Calculated properties

Task: estimate the PBEsol result for Nb₂Te₃ in P2₁/m.
Answer: unit-cell volume (10 atoms) 235.4 Å³ and volume per atom 23.54 Å³

Q: What does PBEsol give for tetragonal CsN₃ in I4/mcm?
A: The unit-cell volume (16 atoms) is 338.1 Å³.

Task: estimate the CHGNet 0.3.0 (machine-learned potential) result for CuAu-I Ga₀.₅Al₀.₅As.
Answer: cell volume (4 atoms) 94.77 Å³ and volume per atom 23.69 Å³

Q: What does PBE give for LaTiSi in I4₁md?
A: The unit cell volume (12 atoms) is 293.2 Å³ and the volume per atom is 24.44 Å³.

Task: estimate the r2SCAN result for Pr₃Ni₆Si₂ in Im3̄m.
Answer: unit cell volume (Z = 4) 714.6 Å³

Task: estimate the LAK result for In3BN4 in R-3m.
Answer: volume of the unit cell (hexagonal axes, Z = 3) 267.9 Å³ and volume per atom 11.16 Å³

Q: What does MACE-MPA-0 (machine-learned potential) give for BaZrIrAl in F4̄3m?
A: The cell volume V (Z = 4) is 334.0 Å³.

Q: What does HSE03 give for Au2InSn in R3m?
A: The volume of the unit cell (hexagonal axes) is 279.6 Å³ and the number of formula units Z is 3.

Task: estimate the r2SCAN+D4 result for C6H4O4S2 in P1.
Answer: unit cell volume 194.1 Å³, number of atoms in the cell 16 and volume per atom 12.13 Å³

Task: estimate the r2SCAN+rVV10 result for HfTe₃ in P2₁/m.
Answer: unit cell volume (8 atoms) 233.0 Å³

Task: estimate the PBEsol result for MnFe₄Al₃ in P4/mmm.
Answer: cell volume (Z = 1) 88.96 Å³

Q: What does LDA give for TaRuCoGa in F4̄3m?
A: The volume of the conventional unit cell (16 atoms) is 213.0 Å³.

Q: What does r2SCAN give for Zr3HfCN3 in I4mm?
A: The unit cell volume is 195.1 Å³ and the number of atoms in the cell is 16.

Q: What does PET-OMat-S (machine-learned potential) give for SrPdFeAs₂ in F222?
A: The cell volume is 401.4 Å³ and the number of formula units Z is 4.

Task: estimate the r2SCAN result for Zr₃Ni₂S₂ in I4/mmm.
Answer: unit cell volume 233.7 Å³ and number of formula units Z 2

Task: estimate the r2SCAN result for NbCuSi₂ in P4/nmm.
Answer: unit cell volume (Z = 2) 111.7 Å³ and volume per atom 13.96 Å³

Task: estimate the r2SCAN+U result for Rb₃NiO₃ in C2/m.
Answer: cell volume 551.3 Å³ and number of atoms in the cell 28

Task: estimate the PBEsol result for CrCo₃Rh₅ in Imm2 (remark: doubtful).
Answer: volume of the conventional unit cell (18 atoms) 220.2 Å³ and volume per atom 12.23 Å³

Q: What does PBEsol give for BeTe in F4̄3m?
A: The cell volume is 176.8 Å³ and the number of formula units Z is 4.

Q: What does r2SCAN give for Pr₃PdPt₂Al₃ in P6̄2m?
A: The cell volume is 192.5 Å³ and the number of atoms in the cell is 9.

Q: What does PET-MAD-S 1.6 (machine-learned potential) give for Hg₂PbSe₂Te in Immm?
A: The unit cell volume is 332.4 Å³ and the number of atoms in the cell is 12.

Task: estimate the HSE06 result for Zr₂MnPt₉ in P4/mmm.
Answer: cell volume V 189.3 Å³, number of formula units Z 1 and volume per atom 15.78 Å³

Q: What does PBEsol give for ordered HgS₀.₂₅Se₀.₅Te₀.₂₅ in P3m1?
A: The volume of the unit cell (8 atoms) is 234.5 Å³.

Task: estimate the PET-MAD-S 1.6 (machine-learned potential) result for Cs₅AgBr₄ in I4/mmm.
Answer: unit cell volume (20 atoms) 991.5 Å³

Task: estimate the PBE result for Si in C2/m.
Answer: unit cell volume (16 atoms) 341.0 Å³ and volume per atom 21.31 Å³

Task: estimate the PET-OMat-S (machine-learned potential) result for WMo2N3 in P-3m1.
Answer: cell volume V 121.2 Å³ and number of formula units Z 2

Task: estimate the PBE+U result for GdB₂C₂ in P4/mbm.
Answer: unit cell volume 105.7 Å³ and number of formula units Z 2

Task: estimate the r2SCAN result for MgCoGe in P4/nmm.
Answer: conventional cell volume 90.96 Å³ and number of atoms in the cell 6

Task: estimate the r2SCAN result for ScRhS₃ in R3̄.
Answer: volume of the unit cell (hexagonal axes, Z = 6) 591.0 Å³

Task: estimate the PBEsol result for Y₃Zr₂N₄ in P3̄m1.
Answer: conventional cell volume 133.6 Å³ and number of atoms in the cell 9

Q: What does rev-vdW-DF2 give for Al5PtPd2 in I4/mmm?
A: The unit cell volume is 235.4 Å³ and the number of formula units Z is 2.

Q: What does HSE06 give for Ag₂HgGeSSe₃ in Cm?
A: The conventional cell volume is 413.6 Å³ and the number of atoms in the cell is 16.